Simulation summary

crystal, symmetry, method, theoretical bandgap [eV]
Zn3GeTe2F6, C2, hybrid DFT (HSE06), 2.98
Ga3Al4P7, I-4m2, LC-ωPBE, 6.51